First-principles data

Crystal & Space group & System & Theory & Remark & Result \\
\hline
Cu$_{2}$CdSnSe$_{3}$S & Cm & V$_{\mathrm{Sn}}$, at the allowed chemical potentials that minimize its formation energy & r2SCAN with HSE06 band edges & further charges may be stable & formation energy E$_{f}$ of the defect with charge 0 for a Fermi level at the top of the valence band 3.15 eV; formation energy E$_{f}$ of the defect with charge -1 for a Fermi level at the top of the valence band 4.05 eV; formation energy E$_{f}$ of the defect with charge -2 for a Fermi level at the top of the valence band 4.61 eV; formation energy E$_{f}$ of the defect with charge -3 for a Fermi level at the top of the valence band 5.83 eV; formation energy E$_{f}$ of the defect with charge -4 for a Fermi level at the top of the valence band 6.81 eV \\
BaIrSn & P21/c & - & r2SCAN & - & barium 5p occupation number per atom 6.0; centroid of the occupied Ba 5p PDOS (E$_{F}$ = 0) -13.58 eV; iridium 5d occupation number per atom 8.4; centroid of the occupied Ir 5d PDOS (E$_{F}$ = 0) -2.04 eV; tin 5s occupation number per atom 1.6; centroid of the occupied Sn 5s PDOS (E$_{F}$ = 0) -7.48 eV \\